Mn2NiGaN (space group P4/mmm) | DFT-LDA (remark: other calculations of this phase find no net moment) | magnetic moment: 2.88 μB/formula unit
CrFePtAu (space group Pmm2) | DFT (PBEsol) | magnetic moment: 0.00 μB/formula unit
MoFeSi (space group Pnma) | r2SCAN meta-GGA | magnetic moment: 0.00 μB/formula unit
Pb2FeAsO6 (space group Fm-3m) | LAK (remark: not the ground state) | magnetic moment: 5.00 μB/formula unit